Computed values

Fr2MgF4 (francium magnesium fluoride) (#139), (100)-oriented surface, 6.3-Å-thick slab by DFT (r2SCAN) => E_vac − E_VBM 5.85 eV
BaO (P63/mmc) by DFT-PBEsol => ΔEf -2.57 eV per atom; vs lab value: BaO (NaCl type, Fm-3m): formation enthalpy = -2.868 eV/atom (298 K)
β-In0.5Ga1.5O3/β-Al0.75In0.5Ga0.75O3 on β-In0.25Ga1.75O3(001) by a dielectric-dependent hybrid with spin–orbit coupling => ΔEc (β-Al0.75In0.5Ga0.75O3 relative to β-In0.5Ga1.5O3) 0.362 eV, theoretical band gap of β-In0.5Ga1.5O3 4.56 eV, theoretical band gap of β-Al0.75In0.5Ga0.75O3 4.94 eV
ScAg4In intermetallic (#191) by DFT (r2SCAN) => average QTAIM atomic volume of Sc 12.0 Å3, average QTAIM atomic volume of Ag 20.4 Å3, average QTAIM atomic volume of In 21.7 Å3
Mg3Ru2O9 (magnesium ruthenium oxide) (#2) by DFT (r2SCAN) => modulus of rigidity 46 GPa, Young modulus 119 GPa
Hf2MnSe3S3 (Cm), on the lattice of Ti2MnSe3S3 by PBEsol+DMFT => long-time d-shell moment in the paramagnet (maximum over sites) 3.285 μB, maximum instantaneous local moment of a d shell 3.512 μB
Ti4CuSi4 (titanium copper silicide) (#12), neutral missing Ti atom (v_Ti) (7-fold site), 27-atom simulation cell by DFT-PBEsol => near-Fermi-level density of states (DOS, window half-width ≈ 0.4 eV) 0.554 states/eV per atom
AlTiW2O8 (aluminum titanium tungsten oxide) (#2) by r²SCAN+U => stiffness coefficient c44 130 GPa, stiffness coefficient c55 132 GPa, stiffness coefficient c66 73.5 GPa, stiffness coefficient c14 -3.5 GPa, stiffness coefficient c15 27.6 GPa, stiffness coefficient c16 -14.7 GPa
Ba2Np3Se8 (barium neptunium selenide) (#12) by r²SCAN+rVV10 => absolute local spin moment on Np including SOC 2.87 μB
Sr2MgIrO6 (Fm-3m) by DFT (r2SCAN) => average QTAIM atomic volume of Sr 15.9 Å3, average QTAIM atomic volume of Mg 4.3 Å3, average QTAIM atomic volume of Ir 10.0 Å3, average QTAIM atomic volume of O 12.8 Å3
ordered Rb0.5K0.5Cl (#166) by r²SCAN+rVV10 => average QTAIM atomic volume of Rb 28.5 Å3, average QTAIM atomic volume of K 21.6 Å3, average QTAIM atomic volume of Cl 39.6 Å3
LiVO(CO3) (P21/c) by r²SCAN+U shifted to the HSE06 gap => refractive index for 589 nm light polarised at an angle of 28° to the a-axis 1.87, real part of the refractive index for E ∥ b at 589 nm 1.89, refractive index at 589 nm at 29° to the c axis 1.98